Within r²SCAN, the (211) surface plane of B2 TiNi (NM calculation) is found to have a surface energy of 1.95 J/m².
BaPtN (space group No. 63) was studied in r²SCAN (remark: the magnetic order is undecided), where its net moment equals 0.07 μB per atom.
ReBe<sub>3</sub> (space group No. 221) was studied in r²SCAN, where its energy of formation equals -0.17 eV per atom.
Within HSE06, NbReO6 (space group P21) is found to have a theoretical least direct gap of 2.64 eV.